Calculated properties

KZn4AsP2 (R-3m) was studied in r²SCAN, where its average on-site force constant of K equals 35 N/m, its average on-site force constant of Zn equals 82 N/m, its average on-site force constant of As equals 92 N/m and its average on-site force constant of P equals 149 N/m.

melilite-type Sr₂MnGe₂O₇ was studied in r2SCAN+U, where its average on-site force constant of Sr equals 92 N/m, its average on-site force constant of Mn equals 194 N/m, its average on-site force constant of Ge equals 601 N/m and its average on-site force constant of O equals 232 N/m.

KNaNbOF₅ (P4/nmm) was studied in r²SCAN, where its average on-site force constant of K equals 36 N/m, its average on-site force constant of Na equals 61 N/m, its average on-site force constant of Nb equals 703 N/m, its average on-site force constant of O equals 286 N/m and its average on-site force constant of F equals 120 N/m.

Na₅Dy₄Si₄O₁₆F (I4̄) was studied in r²SCAN, where its average on-site force constant of Na equals 46 N/m, its average on-site force constant of Dy equals 257 N/m, its average on-site force constant of Si equals 762 N/m, its average on-site force constant of O equals 279 N/m and its average on-site force constant of F equals 88 N/m.

CdAlSbTe (R3m) was studied in r2SCAN+rVV10, where its average on-site force constant of Cd equals 83 N/m, its average on-site force constant of Al equals 124 N/m, its average on-site force constant of Sb equals 136 N/m and its average on-site force constant of Te equals 117 N/m.

Pb₂O₃ (dilead trioxide) (Cmcm) was studied in r2SCAN+rVV10, where its average on-site force constant of Pb equals 199 N/m and its average on-site force constant of O equals 126 N/m.

Ba₃SrCa₂W₂O₁₂ (P1) was studied in r²SCAN, where its average on-site force constant of Ba equals 96 N/m, its average on-site force constant of Sr equals 74 N/m, its average on-site force constant of Ca equals 176 N/m, its average on-site force constant of W equals 590 N/m and its average on-site force constant of O equals 185 N/m.

Within r²SCAN, Sr₂V₂O₇ (distrontium divanadate) (C2/m) is found to have an average on-site force constant of Sr of 114 N/m, an average on-site force constant of V of 801 N/m and an average on-site force constant of O of 239 N/m.

BiZrO₄ (P1̄) was studied in r²SCAN, where its average on-site force constant of Bi equals 309 N/m, its average on-site force constant of Zr equals 307 N/m and its average on-site force constant of O equals 174 N/m.

chalcopyrite MgSnAs₂ (I4̄2d) was studied in r2SCAN+rVV10, where its average on-site force constant of Mg equals 94 N/m, its average on-site force constant of Sn equals 168 N/m and its average on-site force constant of As equals 140 N/m.

ordered Ga₀.₂₅Al₀.₇₅N (P4̄3m) was studied in r²SCAN, where its average on-site force constant of Ga equals 310 N/m, its average on-site force constant of Al equals 350 N/m and its average on-site force constant of N equals 338 N/m.

Within r²SCAN, Mg5Pt10Si16 (F-43m) is found to have an average on-site force constant of Mg of 62 N/m, an average on-site force constant of Pt of 189 N/m and an average on-site force constant of Si of 183 N/m.

Within r²SCAN, HfCuSiAs (P4/nmm) is found to have an average on-site force constant of Hf of 194 N/m, an average on-site force constant of Cu of 80 N/m, an average on-site force constant of Si of 147 N/m and an average on-site force constant of As of 170 N/m.

Within r2SCAN+U, BaNi(PO₄)₂ (P3̄) is found to have an average on-site force constant of Ba of 78 N/m, an average on-site force constant of Ni of 553 N/m, an average on-site force constant of P of 896 N/m and an average on-site force constant of O of 336 N/m.

Within r²SCAN, NdZnAsO (P4/nmm) is found to have an average on-site force constant of Nd of 186 N/m, an average on-site force constant of Zn of 76 N/m, an average on-site force constant of As of 112 N/m and an average on-site force constant of O of 164 N/m.

BiP3O9 (P21/c) was studied in r²SCAN, where its average on-site force constant of Bi equals 175 N/m, its average on-site force constant of P equals 1020 N/m and its average on-site force constant of O equals 379 N/m.

Within r²SCAN, In₄Sb₂S₉ (P3̄c1) is found to have an average on-site force constant of In of 102 N/m, an average on-site force constant of Sb of 93 N/m and an average on-site force constant of S of 93 N/m.

Within r2SCAN+U, Ba₄CoNbO₈ (Cmmm) is found to have an average on-site force constant of Ba of 110 N/m, an average on-site force constant of Co of 204 N/m, an average on-site force constant of Nb of 445 N/m and an average on-site force constant of O of 141 N/m.

Within r²SCAN, CaTiO3 (P21/c) is found to have an average on-site force constant of Ca of 135 N/m, an average on-site force constant of Ti of 469 N/m and an average on-site force constant of O of 208 N/m.

huntite-type yttrium gallium borate (R32) was studied in r²SCAN, where its average on-site force constant of Y equals 197 N/m, its average on-site force constant of Ga equals 286 N/m, its average on-site force constant of B equals 629 N/m and its average on-site force constant of O equals 359 N/m.

Egyptian blue (calcium copper tetrasilicate) was studied in r²SCAN, where its average on-site force constant of Ca equals 115 N/m, its average on-site force constant of Cu equals 249 N/m, its average on-site force constant of Si equals 768 N/m and its average on-site force constant of O equals 369 N/m.

Within r²SCAN, SrTb₂S₄ (Pnma) is found to have an average on-site force constant of Sr of 63 N/m, an average on-site force constant of Tb of 138 N/m and an average on-site force constant of S of 101 N/m.

Within r²SCAN, fcc niobium dihydride is found to have an average on-site force constant of Nb of 207 N/m and an average on-site force constant of H of 91 N/m.

Within r²SCAN, PbZnF6 (R-3) is found to have an average on-site force constant of Pb of 454 N/m, an average on-site force constant of Zn of 172 N/m and an average on-site force constant of F of 112 N/m.

Mn(AsF6)2 (P-1) was studied in r2SCAN+U+rVV10, where its average on-site force constant of Mn equals 149 N/m, its average on-site force constant of As equals 825 N/m and its average on-site force constant of F equals 192 N/m.

CuRu2O6 (P42/mnm) was studied in r²SCAN, where its average on-site force constant of Cu equals 190 N/m, its average on-site force constant of Ru equals 475 N/m and its average on-site force constant of O equals 210 N/m.

Sr₂CoSi₂O₇ (P4̄2₁m) was studied in r2SCAN+U, where its average on-site force constant of Sr equals 109 N/m, its average on-site force constant of Co equals 218 N/m, its average on-site force constant of Si equals 746 N/m and its average on-site force constant of O equals 290 N/m.

CsSc₅S₈ (C2/m) was studied in r²SCAN, where its average on-site force constant of Cs equals 26 N/m, its average on-site force constant of Sc equals 142 N/m and its average on-site force constant of S equals 115 N/m.

Within r²SCAN, Sr₂LaNbN₄ (Pmn2₁) is found to have an average on-site force constant of Sr of 128 N/m, an average on-site force constant of La of 171 N/m, an average on-site force constant of Nb of 527 N/m and an average on-site force constant of N of 181 N/m.

Within r²SCAN, BaMg₃(CO₃)₄ (R32) is found to have an average on-site force constant of Ba of 160 N/m, an average on-site force constant of Mg of 145 N/m, an average on-site force constant of C of 908 N/m and an average on-site force constant of O of 405 N/m.

Within r²SCAN, hexagonal close-packed zirconium is found to have an average on-site force constant of Zr of 102 N/m.

Pr₃UO₆Cl₃ (P6₃/m) was studied in r²SCAN, where its average on-site force constant of Pr equals 151 N/m, its average on-site force constant of U equals 565 N/m, its average on-site force constant of O equals 166 N/m and its average on-site force constant of Cl equals 63 N/m.